According to r2SCAN+rVV10, monolayer GaSe stacked on monolayer MoTeS has an interlayer binding energy per unit area of 14.86 meV/Å^2, a d_interlayer of 3.37 Å and an interlayer dipole step of -0.105 eV.
According to r2SCAN+rVV10, monolayer CaI2 stacked on monolayer Mo0.5W0.5Te2 has an interlayer binding energy per unit area of 11.2 meV/Å^2, a d_interlayer of 3.88 Å and an interlayer dipole step of -0.0791 eV.
At the r2SCAN+rVV10 level, WSeS on PtTeSe shows an interlayer binding energy per unit area of 16.13 meV/Å^2, a d_interlayer of 3.362 Å and an interlayer dipole step of -0.047 eV.
According to r2SCAN+rVV10, monolayer antimonene stacked on monolayer In2Se3-tet has an interlayer binding energy per unit area of 11.60 meV/Å^2, a d_interlayer of 3.671 Å and an interlayer dipole step of -0.041 eV.
According to r2SCAN+rVV10, monolayer SnS2 stacked on monolayer Mo0.5W0.5Se2 has an interlayer binding energy per unit area of 14.8 meV/Å^2, a d_interlayer of 3.45 Å and an interlayer dipole step of 0.0244 eV.
At the r2SCAN+rVV10 level, WS2 on Bi2Se3 shows an interlayer binding energy per unit area of 15.4 meV/Å^2, a d_interlayer of 3.37 Å and an interlayer dipole step of -0.0409 eV.
According to r2SCAN+rVV10, CdCl2 on Bi2Te2S has an interlayer binding energy per unit area of 10.5 meV/Å^2, a d_interlayer of 3.60 Å and an interlayer dipole step of -0.0539 eV.
According to r2SCAN+rVV10, WTeS on MoSeTe has an interlayer binding energy per unit area of 17.97 meV/Å^2, a d_interlayer of 3.625 Å and an interlayer dipole step of 0.14 eV.